DFT results

## LaCoAs in I4₁md
HISS results
conventional cell volume (Z = 4): 241.6 Å³

## CdS in R3m
Stillinger-Weber (force field) results
conventional cell volume (hexagonal axes, Z = 15): 745.0 Å³
volume per atom: 24.83 Å³